DFT results

Compound & Symmetry & Case & Method & Result \\
\hline
Ba1 Co1 N1 & #62 & - & DFT (r2SCAN) & energy above the ground-state hull 0.0 meV atom⁻¹; atomisation energy per atom 4.40 eV/atom; D_calc 5.62 g/cc \\
ordered Mg0.4Cd0.4Hg0.2Te & #160 & - & PET-OMAD-S (machine-learned potential) & elastic constant C44 8.96 GPa; Hill-averaged Poisson ratio 0.372; longitudinal wave speed cL in a polycrystal 3.099 km s⁻¹; polycrystalline transverse sound velocity 1.398 km s⁻¹; Debye temperature ΘD from the average sound velocity 145.0 K \\
Ba2 H2 Se1 & #139 & - & DFT (PBEsol) & ΔEf -1.12 eV/atom \\
Ag7 Te1 & #225 & - & DFT (r2SCAN) & shear modulus of elasticity 18.8 GPa; E 52.5 GPa; Poisson's ratio 0.40; D_calc 9.77 g/cc; bulk modulus of elasticity 86.4 GPa; universal anisotropy index (5G_V/GR + KV/KR − 6) 2.2 \\
Nb9Ni4Ge & I4/mcm & (110) surface, ending in 2 Nb over Ni2Ge2 & DFT (r2SCAN) & electron work function 3.78 eV \\
As1 La1 O1 Ta1 & #129 & - & DFT (r2SCAN) & 4s orbital population per As atom (occupied states) 1.6; band center ε_4s − EF of occupied As states -11.13 eV; 4p orbital population per As atom (occupied states) 3.7; band center ε_4p − EF of occupied As states -3.13 eV; 2p orbital population per O atom (occupied states) 4.7; band center ε_2p − EF of occupied O states -3.63 eV \\
Cr1 Mn8 Zr3 & #1 & - & DFT (r2SCAN) & electric field gradient Vzz at Cr 0.52 ×10²¹ V/m²; ηQ(Cr) 0.61; Cr NQCC (absolute value) 1.87 MHz; highest zero-field quadrupole resonance frequency of the Cr nuclei 0.992 MHz \\
elpasolite-type Cs2AgInF6 & - & - & hybrid DFT (HSE06) & calculated band gap Eg 4.14 eV \\